First-principles data

According to HSE06 hybrid DFT, monoclinic Sn5CdTe6 [C2/m] has a computed VBM–CBM gap of 0.00 eV.
At the HISS level, the (010) surface of AgCdInS3 [Cm] (6.1 Å film) shows a computed VBM–CBM gap of 2.66 eV.
At the r2SCAN meta-GGA level, the (110) facet of orthorhombic Dy2NiSn6 [Cmmm] (terminated by Sn over Dy) shows a direction-averaged surface stress (tensile positive) of 1.4 N/m.
At the r2SCAN+rVV10 level, P4/nmm InBi(001) on R-3m Ge4As2Te7(0001) shows a shortest interfacial contact distance of 3.44 Å and an interface dipole Δ of -0.01 eV.